Computed values

| formula | symmetry | case | method | remark | specific surface energy [J m⁻²] |
|---|---|---|---|---|---|
| As2TeSe2 | R3m | (01-18) facet | r2SCAN+D4 | - | 0.28 |
| LaRuSi3 | I4mm | (2 1 3) facet | r2SCAN meta-GGA | - | 1.50 |
| Zn3Cr3O8 | R-3m | (02-21) facet | r2SCAN+rVV10 | - | 1.70 |
| K6LiCoTa4O12F6 | P-3m1 | (0001) facet, ISPIN = 1 | r2SCAN+rVV10 | may be polar | 0.91 |
| Li2Pt3B | P4332 | (111) surface | r2SCAN meta-GGA | - | 1.39 |
| magnesium silicon nitride | Pmc21 | (0 1 0) facet | r2SCAN meta-GGA | - | 1.60 |
| RuP2O7 | P-1 | (0 1 1) facet, terminated by half a plane of O, with P, half a plane of O and 2 O beneath | r2SCAN meta-GGA | - | 0.95 |
| molybdenum tetraboride | P63/mmc | (10-10) facet | r2SCAN meta-GGA | - | 2.87 |
| hexagonal Pd2Ge | - | (30-32) facet | RPBE | - | 0.96 |
| ErZrSb | I4/mmm | (1 0 1) facet, terminated by half a plane of Zr, with Er beneath | r2SCAN meta-GGA | - | 1.51 |
| double perovskite lanthanum zinc titanate | - | (1 0 -1) facet | r2SCAN meta-GGA | - | 1.21 |
| Sr4Zr2GeSiO12 | R-3 | (10-17) surface | r2SCAN meta-GGA | - | 1.22 |